Computed values

PET-OMAD-S (machine-learned potential) run on Pb7Sn3 [C2/m], +1% biaxial strain in the (001) plane finished: lowest zone-center optical phonon frequency (negative if imaginary) = 21.69 1/cm
r²SCAN+U run on Cr₂O(PO₄)₂ [#62] finished: Pugh ratio (K/G) = 2.06, longitudinal speed of sound = 6.78 km/s, shear sound velocity = 3.68 km/s, Debye velocity = 4.10 km/s, Debye characteristic temperature = 528 K, theoretical minimum κL = 1.5 W/m-K
AM05 run on barium zinc fluoride [#36] finished: second-order elastic constant C33 = 77.4 GPa, second-order elastic constant C44 = 16.2 GPa, second-order elastic constant C66 = 26.7 GPa
r²SCAN+rVV10 shifted to the HSE06 gap run on Tl₂SnS₃ [#12] finished: calculated excess of the optical onset over the energy gap = 0.27 eV, lowest photon energy with direct absorption coefficient α_dir ≥ 10 μm⁻¹ = 2.44 eV, direct contribution to the absorption coefficient at 589 nm = 2.5 per μm, η_max of an ideal 0.5 μm thick solar cell (direct transitions only) = 22.9 %